tetragonal Tl3SeO4F (space group I4/mcm) by SevenNet-0 (machine-learned potential) → cell volume V (Z = 4) 708.8 Å³, volume per atom 19.69 Å³
orthorhombic Co10Ni5Pt (space group Immm) by MACE-MPA-0 (machine-learned potential) → volume of the unit cell (32 atoms) 362.0 Å³, volume per atom 11.31 Å³
Na11TlRh6F36 (space group P3) by r²SCAN → conventional cell volume (54 atoms) 711.2 Å³
cubic NiSiC (space group F-43m) by LDA → cell volume V 122.7 Å³, number of atoms in the cell 12
orthorhombic Sn3Ge3Se3Te2S (space group Amm2) by PET-OMAD-S (machine-learned potential) → unit cell volume (Z = 2) 609.6 Å³
orthorhombic FeCuNi5 (space group Imm2) by PBEsol → unit cell volume 148.8 Å³, number of formula units Z 2
Ge3SeSTe (space group C2/c) by r²SCAN → unit cell volume (Z = 4) 550.8 Å³
monoclinic Mg6PdIn3 (space group P21/m) by r2SCAN+rVV10 → unit cell volume (20 atoms) 416.6 Å³, volume per atom 20.83 Å³